## spinel nickel germanate
HSE results
Young's modulus calculated with HSE06: 241 GPa
shear modulus (HSE06): 92 GPa
bulk modulus K at the HSE06 level: 207 GPa
specific acoustic impedance: 44.66 MRayl
experiment: bulk modulus 203 GPa